{"formula": "Ti2CuBe3", "sg": "R-3m", "xc": "r²SCAN", "ΔE_f [eV/atom]": -0.23}
{"formula": "O₆OsRe", "sg": "#123", "xc": "r²SCAN", "ΔE_f [eV/atom]": -1.43}